| formula | symmetry | method | result |
|---|---|---|---|
| Ba$_4$S$_3$I$_2$ | C2/m | r2SCAN+rVV10 | conventional cell volume 711.2 Å³; number of atoms in the cell 18 |
| LaScCuSi$_2$ | I$\bar{4}$m2 | r²SCAN | conventional cell volume (Z = 2) 199.3 Å³ |
| NbAu$_2$ | P6/mmm | PET-OMAD-S (machine-learned potential) | conventional cell volume 50.36 Å³; number of atoms in the cell 3 |
| ordered CsCl$_{0.2}$I$_{0.8}$ | Immm | r²SCAN | conventional cell volume (20 atoms) 1113 Å³ |
| cubic GeTe | Fm-3m | r²SCAN | conventional cell volume (8 atoms) 213.1 Å³; volume per atom 26.63 Å³ |
| Cs2AuI | Fm-3m | SCAN+rVV10 | conventional cell volume (Z = 4) 685.3 Å³; volume per atom 42.83 Å³ |
| Ba$_3$La$_2$Ge$_2$Se$_4$ | R$\bar{3}$m | r2SCAN+rVV10 | conventional cell volume (hexagonal axes, Z = 6) 2043 Å³; volume per atom 30.96 Å³ |
| Ni$_2$CrCl$_6$ | Pnnm | r2SCAN+U+rVV10 | conventional cell volume 357.5 Å³; number of formula units Z 2 |
| CaIn$_2$C$_2$ | P2/m | r²SCAN | conventional cell volume 90.91 Å³; number of atoms in the cell 5 |
| ordered W$_{0.5}$Mo$_{0.5}$SeTe | P$\bar{6}$m2 | LDA | conventional cell volume (6 atoms) 128.7 Å³ |
| La3Rh2PtIn3 | P-62m | r²SCAN | conventional cell volume (9 atoms) 211.3 Å³; volume per atom 23.48 Å³ |
| CsKSnF$_6$ | C2 | GGA-PBEsol | conventional cell volume (Z = 2) 407.1 Å³ |
| C$_{20}$H$_{14}$N$_2$O$_8$ | P$\bar{1}$ | rVV10 | conventional cell volume 419.3 Å³; number of formula units Z 1 |
| FePdTeO$_6$ | P312 | r2SCAN+U | conventional cell volume 102.1 Å³; number of atoms in the cell 9 |
| Ti$_6$CN$_5$ | C2/m | SevenNet-0 (machine-learned potential) | conventional cell volume 232.5 Å³; number of atoms in the cell 24 |
| Hf$_7$SiO$_{16}$ | P1 | r²SCAN | conventional cell volume 538.6 Å³; number of atoms in the cell 48 |
| hcp copper | - | EAM (force field) | conventional cell volume 23.80 Å³; number of atoms in the cell 2; volume per atom 11.90 Å³ |
| α-iron(III) oxide | - | CHGNet 0.3.0 (machine-learned potential) | conventional cell volume (hexagonal axes) 320.2 Å³; number of atoms in the cell 30 |
| WMoSe4 | Pmma | PET-OMat-S+D3(BJ) (machine-learned potential) | conventional cell volume 238.6 Å³; number of formula units Z 2 |
| silver indium telluride | Pmc2$_1$ | GGA-PBEsol | conventional cell volume (8 atoms) 263.9 Å³ |
| BaRaS3SeSi | #62 | r2SCAN+rVV10 | conventional cell volume 791.0 Å³; number of formula units Z 4 |
| RuPt$_2$ | Immm | r²SCAN | conventional cell volume 87.92 Å³; number of formula units Z 2 |
| Sr$_3$BN$_3$ | P4/mmm | r²SCAN | conventional cell volume 122.8 Å³; number of atoms in the cell 7 |
| TaPt$_7$ | P4/mmm | r²SCAN | conventional cell volume (Z = 1) 123.6 Å³ |
| CoNi4 | I4/mmm | GGA-PBEsol | conventional cell volume (Z = 2) 103.6 Å³; volume per atom 10.36 Å³ |
| RuNiZn$_2$ | P4/mmm | r2SCAN+rVV10 | conventional cell volume (Z = 1) 49.30 Å³ |
| TaNb$_5$C$_3$Se$_6$ | Cm | HSE06+D3(BJ) | conventional cell volume (30 atoms) 483.9 Å³ |
| Cs2Rb2Mg4Sb3As | I4mm | LDA | conventional cell volume 763.0 Å³; number of formula units Z 2; volume per atom 31.79 Å³ |
| RhCuGa$_4$ | I4$_1$/amd | r²SCAN | conventional cell volume 390.5 Å³; number of atoms in the cell 24 |
| Ba$_2$ZnNSb | P2$_1$/m | HSE | conventional cell volume 287.8 Å³; number of formula units Z 2 |
| Co$_2$MnNb$_4$Se$_{12}$ | C2/m | r2SCAN+rVV10 | conventional cell volume (38 atoms) 808.6 Å³ |
| Hf$_2$MnNi$_3$ | R$\bar{3}$m | GGA-PBEsol | conventional cell volume (hexagonal axes) 243.7 Å³; number of atoms in the cell 18 |